Calculated properties

Ca2MgScAlSiS8 (P21/m, no. 11)
functional: r²SCAN
cell volume V (Z = 2): 640.9 Å³